Computed values

* NaScW₂O₈ (P-3m1, No. 164): HSE06 unit-cell volume 192.0 Å³, number of formula units Z 1, volume per atom 16.00 Å³
* KTi2VF10 (Fdd2): PBE+U unit-cell volume (Z = 8) 1755 Å³
* Cs₅GdO₄ (Pbca, No. 61): r2SCAN unit-cell volume 2310 Å³, number of atoms in the cell 80
* Rb₂NbSeCl₅ (I4mm, No. 107): r2SCAN+D3(BJ)-ATM unit-cell volume 512.4 Å³, number of formula units Z 2
* Sc₂ZrZnCu₂Al₃ (Amm2, No. 38): HSE06 unit-cell volume 308.7 Å³, number of formula units Z 2, volume per atom 17.15 Å³
* half-Heusler TiNiSn (F-43m, No. 216): PBEsol unit-cell volume 202.2 Å³, number of atoms in the cell 12
* TiRh₂Zn (Pmmm, No. 47): HSE06 unit-cell volume (Z = 1) 55.63 Å³
* TiMo₂Al₉ (Fmmm, No. 69): PET-OMat-S (machine-learned potential) unit-cell volume 735.1 Å³, number of atoms in the cell 48
* Mn(C₄H₄N₂)₂(SeCN)₂ (C2/m, No. 12): r2SCAN+rVV10 unit-cell volume (Z = 2) 671.2 Å³
* Rb₂KRuO₄ (C2, No. 5): r2SCAN unit-cell volume (Z = 2) 318.4 Å³
* LaZnSb₂ (P4/nmm, No. 129): r2SCAN+rVV10 unit-cell volume 209.0 Å³, number of atoms in the cell 8
* TiMnS₄ (C2/m, No. 12): r2SCAN+rVV10 unit-cell volume (Z = 2) 225.1 Å³